Computed values

We ran DFT-HSE06 on a niobium–tin defect pair (Nb_Hf–Sn_Hf) in baddeleyite-type HfO2 and found that its binding energy of the complex for Fermi level at the host's own trapped hole's level (> 0 is attractive) is 0.05 eV, its binding energy of the complex for E_F at midgap (> 0 is attractive) is 0.11 eV, its binding energy of the complex for E_F at the CBM (> 0 is attractive) is -0.27 eV and its binding energy of the complex for neutral defects (> 0 is attractive) is 0.08 eV.

We ran DFT-HSE06 on an aluminum–germanium defect pair (Al_Zr–Ge_Zr) in baddeleyite (ZrO2) (remark: the host may rearrange around Al_Zr–Ge_Zr(+2); the host may rearrange around Al_Zr(+1)) and found that its binding energy of the complex for (Al_Zr-Ge_Zr)⁺² formed from Al_Zr⁺¹ + Ge_Zr⁺¹ (> 0 is attractive) is 0.41 eV.

We ran DFT-HSE06 on a nitrogen–carbon defect pair (N_Si–C_i) in Si-I and found that its binding energy of the complex for E_F at the VBM (> 0 is attractive) is 2.97 eV, its binding energy of the complex for E_F at midgap (> 0 is attractive) is 3.33 eV, its binding energy of the complex for E_F at the CBM (> 0 is attractive) is 3.15 eV and its binding energy of the complex for neutral defects (> 0 is attractive) is 3.33 eV.